Computed values

formula, symmetry, method, remark, magnetic moment per formula unit [μB]
Ga4Co3Mn, "P4/mmm, #123", r²SCAN, -, 2.17
NaRbI2, "R-3m, #166", r²SCAN, -, 0.00
Al2Au3Co3, "Fmmm, #69", r²SCAN, another spin order may be lower, 4.11
Sb2TeBr, "R-3m, #166", r2SCAN+rVV10, -, 0.00
rock-salt rubidium chloride, "Fm-3m, #225", GGA-PBE, -, 0.00
Ag2Ca, "Imma, #74", r2SCAN+rVV10, -, 0.00
Cr3NbC4, "Pm-3m, #221", PBEsol+SOC, another spin order may be lower, 3.68
ULiN2, "I41/amd, #141", PBEsol+D3(BJ), other calculations of this phase find no net moment, 1.00
Li2CoCrO4, R-3m, r2SCAN+U, -, 0.00
GaEu, "Pm-3m, #221", GGA-PBE, -, 0.00
CoMn4O8P, "I-4m2, #119", r²SCAN, -, 16.00
Pd4LiP2, "Cmmm, #65", r2SCAN+rVV10, -, 0.00
Ni2MoSi2, "I4/mmm, #139", r²SCAN, the magnetic order is undecided, 0.86
ThCr2Si2-type Ir2SmSi2, -, GGA-PBEsol, other calculations of this phase find no net moment, 5.67
CrCa3O4F, "I4/mcm, #140", r²SCAN, -, 0.00
CdLi2GeSe4, "I-4, #82", r2SCAN+rVV10, -, 0.00